| formula | space group | system | functional | remark | result |
|---|---|---|---|---|---|
| tetragonal TiCrBiO6 | P4_2nm, no. 102 | absolute temperature 300 K | r²SCAN+U | - | lattice thermal conductivity 9.8 W/(m K); isotopically pure lattice thermal conductivity 9.9 W/(m K); lattice thermal conductivity in 100 nm grains 5.8 W/(m K); lattice thermal diffusivity 3.6 mm²/s; isochoric heat capacity 2.76 MJ/(m³ K); heat capacity weighted anharmonic linewidth percent of frequency 1.6 |
| orthorhombic Gd2SiO4Te | Pbcm, no. 57 | absolute temperature 300 K | DFT (r2SCAN) | - | lattice thermal conductivity 2.5 W/(m K); isotopically pure lattice thermal conductivity 2.6 W/(m K); lattice thermal conductivity in 100 nm grains 2.1 W/(m K); lattice thermal diffusivity 1.2 mm²/s; isochoric heat capacity 2.10 MJ/(m³ K); heat capacity weighted anharmonic linewidth percent of frequency 1.8 |
| orthorhombic BaCoSe2O6 | Pnma, no. 62 | absolute temperature 300 K | r²SCAN+U | - | lattice thermal conductivity (a) 1.4 W/(m K); lattice thermal conductivity (b) 2.3 W/(m K); lattice thermal conductivity (c) 1.4 W/(m K) |
| tetragonal tantalum arsenide | I4_1md, no. 109 | absolute temperature 600 K | DFT (r2SCAN) | metallic, and in good metals electrons carry most of the heat; the lattice part leaves out scattering by electrons, so may be too high | lattice thermal conductivity 16 W/(m K); isotopically pure lattice thermal conductivity 16 W/(m K); lattice thermal conductivity in 100 nm grains 8.9 W/(m K); lattice thermal diffusivity 6.7 mm²/s; isochoric heat capacity 2.34 MJ/(m³ K); heat capacity weighted anharmonic linewidth percent of frequency 0.62 |
| LaOS | Cmce | at 600 K | DFT (r2SCAN) | - | lattice thermal conductivity (a) 1.9 W/(m K); lattice thermal conductivity (b) 3.6 W/(m K); lattice thermal conductivity (c) 3.5 W/(m K) |
| D019 Co3W | - | absolute temperature 300 K | DFT (r2SCAN) | metallic, and in good metals electrons carry most of the heat; the lattice part leaves out scattering by electrons, so may be too high | lattice thermal conductivity 19 W/(m K); isotopically pure lattice thermal conductivity 19 W/(m K); lattice thermal conductivity in 100 nm grains 13 W/(m K); lattice thermal diffusivity 5.7 mm²/s; isochoric heat capacity 3.30 MJ/(m³ K); heat capacity weighted anharmonic linewidth percent of frequency 0.40 |
| tetragonal VNiMg14O16 | P4/mmm, no. 123 | absolute temperature 600 K | r²SCAN+U | - | lattice thermal conductivity 15 W/(m K); isotopically pure lattice thermal conductivity 16 W/(m K); lattice thermal conductivity in 100 nm grains 8.9 W/(m K); lattice thermal diffusivity 3.8 mm²/s; isochoric heat capacity 4.10 MJ/(m³ K); heat capacity weighted anharmonic linewidth percent of frequency 2.0 |
| CuFeF6 | R-3 | at 300 K | r²SCAN+U | - | lattice thermal conductivity 9.6 W/(m K); isotopically pure lattice thermal conductivity 9.6 W/(m K); lattice thermal conductivity in 100 nm grains 7.3 W/(m K); lattice thermal diffusivity 3.3 mm²/s; isochoric heat capacity 2.87 MJ/(m³ K); heat capacity weighted anharmonic linewidth percent of frequency 1.8 |